Calculated properties

1. triclinic Y2BaSi2O7F2 (#2), silicon monovacancy (VSi), site 2i at 0.27 0.93 0.22: r²SCAN with HSE06 band edges (remark: further charges may be stable) PL FWHM (300 K, hole capture, initial charge -4) 0.61 eV
2. brownmillerite Al2Ca2O5, antisite calcium on the aluminum sublattice (CaAl), site 4a at 0 0 0.49: HSE (remark: further charges may be stable) free-to-bound emission linewidth at 300 K (electron capture in charge state 0) 0.84 eV
3. monoclinic V2O9Se2 (#14), chlorine-for-oxygen substitution (Cl_O), site 4e at 0.06 0.54 0.84: r²SCAN+rVV10 with HSE06 band edges (remark: further charges may be stable) PL FWHM (300 K, hole capture, initial charge 0) 0.55 eV
4. high-pressure clinoenstatite (MgSiO3) (C2/c), Co on Mg's site, site 4e at 0 0.1 0.25: r²SCAN with HSE06 band edges PL FWHM (300 K, hole capture, initial charge -1) 0.73 eV